Computed values

At the DFT (PBEsol) level, the Ni$_5$In$_3$Sn$_2$(110) surface (space group Cmcm, orthorhombic) (d$_{slab}$ = 7.9 Å) shows an electronic DOS in a window of about ±0.2 eV centered on the Fermi energy of 0.602 states/eV per atom.

At the DFT (r2SCAN) level, the ordered GaP$_{0.5}$Sb$_{0.5}$(010) surface (space group C2/m, monoclinic) (d$_{slab}$ = 5.5 Å) (remark: doubtful) shows an electronic DOS in a window of about ±0.2 eV centered on the Fermi energy of 0.527 states/eV per atom.

At the DFT (LDA) level, AISe (AgInSe$_2$) (space group R$\bar{3}$m, rhombohedral) (uniaxial strain ε = +1.5% along [1$\bar{1}$00]) shows an electronic DOS in a window of about ±0.2 eV centered on the Fermi energy of 0.197 states/eV per atom, an average v$_F$ of 3.857 10⁵ m/s, a strain energy per atom of 1.045 meV/atom and a σ (uniaxial, tension positive) of 1.122 GPa.

At the hybrid DFT (HSE06) level, Y$_3$S$_2$ (space group R$\bar{3}$m, rhombohedral) shows an electronic DOS in a window of about ±0.2 eV centered on the Fermi energy of 0.654 states/eV per atom, a Voigt–Reuss–Hill shear modulus of 46.04 GPa, a Young's modulus (Voigt–Reuss–Hill average) of 115.0 GPa, an elastic modulus C$_{11}$ of 140.1 GPa, an elastic modulus C$_{12}$ of 30.06 GPa and an elastic modulus C$_{13}$ of 54.58 GPa.

According to DFT (LDA), Nb$_3$IrNi$_2$ (space group P4/mmm, tetragonal) (in the Nb$_3$IrPt$_2$ lattice) has an electronic DOS in a window of about ±0.2 eV centered on the Fermi energy of 1.010 states/eV per atom.

At the r²SCAN+SOC level, PdNi2Al (space group P4/mmm) shows an electronic DOS in a window of about ±0.2 eV centered on the Fermi energy of 0.625 states/eV per atom, a largest local spin magnetic moment μ$_{spin}$ of 0.425 μB and a max. abs. orbital moment on a single atom of 0.027 μB.

According to HISS, ZnAg$_3$ (space group Pmmm, orthorhombic) has an electronic DOS in a window of about ±0.2 eV centered on the Fermi energy of 0.204 states/eV per atom and an average v$_F$ of 13.63 10⁵ m/s.

At the DFT (PBEsol) level, SrTiPt$_2$In (space group I$\bar{4}$m2, tetragonal) shows an electronic DOS in a window of about ±0.2 eV centered on the Fermi energy of 1.022 states/eV per atom, a Voigt–Reuss–Hill shear modulus of 21.67 GPa, a Young's modulus (Voigt–Reuss–Hill average) of 60.91 GPa, an elastic modulus C$_{11}$ of 114.5 GPa, an elastic modulus C$_{12}$ of 96.94 GPa and an elastic modulus C$_{13}$ of 95.42 GPa.

According to DFT (PBEsol), SmInTeSe (space group R3m, rhombohedral) has an electronic DOS in a window of about ±0.2 eV centered on the Fermi energy of 2.822 states/eV per atom, an average v$_F$ of 0.753 10⁵ m/s, a spin polarisation in the vicinity of the Fermi level of 83.30 % and a largest local spin magnetic moment μ$_{spin}$ of 5.359 μB.

At the vdW-DF3-opt2 level, the (001) surface of Zr8Cu (space group I4/mmm) (8.4 Å film) shows an electronic DOS in a window of about ±0.2 eV centered on the Fermi energy of 1.207 states/eV per atom.

According to MVS, HfPd3 (space group Pm-3m) has an electronic DOS in a window of about ±0.2 eV centered on the Fermi energy of 0.232 states/eV per atom and an average v$_F$ of 3.213 10⁵ m/s.

According to r²SCAN+D3(BJ), PtTe (space group R$\bar{3}$m, rhombohedral) has an electronic DOS in a window of about ±0.2 eV centered on the Fermi energy of 0.442 states/eV per atom and an average v$_F$ of 8.294 10⁵ m/s.

At the hybrid DFT (HSE06) level, Hf$_2$ZrCrN$_4$ (space group Pmmm, orthorhombic) shows an electronic DOS in a window of about ±0.2 eV centered on the Fermi energy of 0.228 states/eV per atom, a spin polarisation in the vicinity of the Fermi level of -4.01 %, a Voigt–Reuss–Hill shear modulus of 172.7 GPa, a Young's modulus (Voigt–Reuss–Hill average) of 421.3 GPa, a largest local spin magnetic moment μ$_{spin}$ of 2.931 μB and a Poisson's ratio ν$_H$ in the Hill approximation of 0.219.

According to rSCAN, Ta$_2$CrRu (space group Fm$\bar{3}$m, cubic) has an electronic DOS in a window of about ±0.2 eV centered on the Fermi energy of 0.257 states/eV per atom and an average v$_F$ of 4.921 10⁵ m/s.

According to PBEsol+SOC, SrPdNi$_4$ (space group P$\bar{6}$m2, hexagonal) has an electronic DOS in a window of about ±0.2 eV centered on the Fermi energy of 1.157 states/eV per atom, a largest local spin magnetic moment μ$_{spin}$ of 0.536 μB and a max. abs. orbital moment on a single atom of 0.068 μB.

At the hybrid DFT (HSE06) level, ordered ZrNiGe$_{0.5}$Si$_{0.5}$ (space group P4mm, tetragonal) shows an electronic DOS in a window of about ±0.2 eV centered on the Fermi energy of 0.357 states/eV per atom.